Computed values

Crystal	Space group	Theory	Remark	Result
WC-type niobium nitride	-	DFT-PBE	-	unit-cell volume (Z = 1) 21.86 Å³
Hg2MnTe3	P3m1	r2SCAN+rVV10	-	volume of the unit cell 200.3 Å³; number of atoms in the cell 6; volume per atom 33.39 Å³
Mo2Al3	I4/mmm	TM	-	unit cell volume 151.3 Å³; number of formula units Z 2
ZrNbGaC	P-6m2	DFT-r2SCAN	-	volume of the unit cell 124.5 Å³; number of atoms in the cell 8; volume per atom 15.56 Å³
CoPd	P4/mmm	EAM (force field)	-	volume of the unit cell (2 atoms) 26.35 Å³
LaCoC2	Amm2	OFR2	-	volume of the conventional unit cell 107.0 Å³; number of atoms in the cell 8; volume per atom 13.38 Å³
β-silver iodide	-	PW91	-	conventional cell volume 143.8 Å³; number of formula units Z 2; volume per atom 35.95 Å³
SmNiFeGa2	I-4m2	MACE-MPA-0 (machine-learned potential)	not the ground state	unit-cell volume 173.5 Å³; number of atoms in the cell 10
cubic lead titanate	-	revTPSS	-	volume of the conventional unit cell 61.05 Å³; number of formula units Z 1; volume per atom 12.21 Å³
Sn3Se4	C2/m	DFT-r2SCAN	-	conventional cell volume 392.2 Å³; number of formula units Z 2; volume per atom 28.01 Å³
Ga2NAs	R3m	MACE-MPA-0 (machine-learned potential)	-	volume of the conventional unit cell (hexagonal axes) 208.1 Å³; number of atoms in the cell 12
chalcopyrite copper gallium sulfide	I-42d	DFT-HSE06	-	unit-cell volume (Z = 4) 303.2 Å³